r2SCAN+SOC run on Sr₂MnTiO₆ [P4/mmm] finished: magnetic anisotropy energy = 0.019 meV per magnetic atom
r2SCAN+SOC run on CaCoZnGa₂ [P4/mmm] finished: magnetic anisotropy energy = 0.093 meV per magnetic atom, spin magnetisation = 0.14 T
r2SCAN+SOC run on Mn₂TiSn [P4/mmm] finished: magnetic anisotropy energy = -0.12 meV per magnetic atom, spin magnetisation = 0.89 T